Within HSE06+SOC, electrons in the conduction band of Ba2CaSeO6 in Fm-3m is found to have a Seebeck coefficient at 600 K and a carrier concentration of 1e+18 cm⁻³ of -498 uV/K, a Seebeck coefficient at 600 K and a carrier concentration of 1e+19 cm⁻³ of -302 uV/K, a Seebeck coefficient at 600 K and a carrier concentration of 1e+20 cm⁻³ of -129 uV/K and a Seebeck coefficient at 600 K and a carrier concentration of 1e+21 cm⁻³ of -69 uV/K. Electrons in the conduction band of BaU2O7 in I41/amd was studied in r2SCAN+SOC (remark: The electrons are so heavy that they may hop rather than move in bands, which the calculation assumes), where its Seebeck coefficient at 600 K and a carrier concentration of 1e+18 cm⁻³ equals -819 uV/K, its Seebeck coefficient at 600 K and a carrier concentration of 1e+19 cm⁻³ equals -621 uV/K, its Seebeck coefficient at 600 K and a carrier concentration of 1e+20 cm⁻³ equals -423 uV/K and its Seebeck coefficient at 600 K and a carrier concentration of 1e+21 cm⁻³ equals -224 uV/K.